Simulation summary

* Co3Ti2Si (10-10) surface in P63/mmc, hexagonal, 4.1 Å thick: MACE-MPA-0 (machine-learned potential) surface energy 2.5 J/m2
* Zn2Ag3Ba (21-31) surface in P6/mmm, hexagonal: r2SCAN+rVV10 surface energy 1.0 J/m2
* Rb3LiB4F16 (110) surface in Pm, monoclinic: r²SCAN surface energy 0.2 J/m2
* Al2Cu3NiHf2 (11-20) surface in P3m1, trigonal, 10.4 Å thick: vdW-DF (remark: doubtful: it includes the strain energy of another functional's geometry) surface energy 1.9 J/m2
* Na3SbO (10-1) surface in P21, monoclinic: r2SCAN+rVV10 surface energy 0.5 J/m2
* Co4Ca (110) surface in I4/mmm, tetragonal: r²SCAN surface energy 1.6 J/m2
* ZrAuIn in P-62m, (10-10) surface, 18.7 Å film: HSE06 (remark: doubtful: it includes the strain energy of another functional's geometry) surface energy 1.6 J/m2
* YInAl2O6 in Pmc21, (010) surface: r²SCAN surface energy 1.6 J/m2
* CsCl-type PdCa (221) surface: r²SCAN surface energy 0.9 J/m2
* La23RuO48 (010) surface in Pm, monoclinic: r²SCAN (remark: perhaps lowered by a distortion) surface energy 1.0 J/m2
* LaRu2Ge2 in I4/mmm, (001) surface, ending in half a plane of La over Ge: r²SCAN surface energy 1.1 J/m2
* BiSrO2Br (010) surface in Cmcm, orthorhombic, Br-terminated, with Sr beneath: r²SCAN surface energy 0.3 J/m2
* VZnBaF7 (11-1) surface in P21/c, monoclinic: r2SCAN+rVV10 surface energy 0.6 J/m2
* HgSn2As2 in R-3m, (10-14) surface: r2SCAN+rVV10 surface energy 0.5 J/m2
* RhCoMgS4 (121) surface in Imma, orthorhombic, NSP calculation: r²SCAN surface energy 1.0 J/m2
* CuHfGeAs (110) surface in P4/nmm, tetragonal: r²SCAN surface energy 1.4 J/m2
* Pd2Co5Fe (11-20) surface in P3m1, trigonal, 3.8 Å thick: PBEsol surface energy 2.4 J/m2
* Mo4W5 (101) surface in I4/mmm, tetragonal, 11.9 Å thick: PET-OMat-S (machine-learned potential) surface energy 3.3 J/m2
* Zn3Ni2IrZr3 (10-10) surface in P-62m, hexagonal, 18.3 Å thick: HSE06 (remark: doubtful: it includes the strain energy of another functional's geometry) surface energy 2.0 J/m2
* Sn2GaTa5 (110) surface in I4/mcm, tetragonal: r²SCAN surface energy 1.9 J/m2
* Ti5Li2N7 (10-2) surface in C2/m, monoclinic: r²SCAN surface energy 1.1 J/m2
* Ga2CdSiN4 (102) surface in I-42m, tetragonal: r²SCAN surface energy 1.9 J/m2
* Ga5NP3As in R3m, (11-20) surface, 3.8 Å film: LDA (remark: doubtful: it includes the strain energy of another functional's geometry) surface energy 0.6 J/m2
* CaFeMoSb2(PO4)6 in R3, (0001) surface: r2SCAN+U surface energy 0.6 J/m2
* CsCl-type ZnTm (111) surface, terminated by half a plane of Zn, with Tm beneath: r²SCAN surface energy 1.4 J/m2
* BeNi2Co3Ge3 (0001) surface in P63/mmc, hexagonal: r²SCAN surface energy 1.1 J/m2
* FeSb2 in Pnnm, (121) surface: r²SCAN surface energy 0.8 J/m2
* In12SrO19 (0001) surface in P63/mmc, hexagonal: r2SCAN+rVV10 (remark: may be polar) surface energy 1.4 J/m2
* Sr2CuPaO6 in P21/c, (010) surface: r²SCAN surface energy 1.1 J/m2
* Sn3Os8Ti5 (210) surface in Pm-3m, cubic: r2SCAN+rVV10 surface energy 3.2 J/m2
* CuHf2Si4 (111) surface in Cmcm, orthorhombic: r²SCAN surface energy 1.9 J/m2
* WAs2 (001) surface in C2/m, monoclinic, As-terminated, with W beneath: r²SCAN surface energy 1.2 J/m2